First-principles data

Formula & Symmetry & Method & Lowest q = 0 optical phonon frequency ν$_{opt}$ (minus sign if imaginary) [cm-1] \\
\hline
tetragonal SiC & P4$_{2}$/mnm & GAM & 159.2 \\